With PBE, we obtain for the rubidium strontium chloride RbSrCl3 [Cmcm, No. 63] a volume of the unit cell of 668.4 Å³ and a number of formula units Z of 4. Calculations on Nb12Pt2AgAl intermetallic [P2/m, No. 10] with MACE-MPA-0 (machine-learned potential) yield a cell volume of 282.6 Å³, a number of formula units Z of 1 and a volume per atom of 17.66 Å³.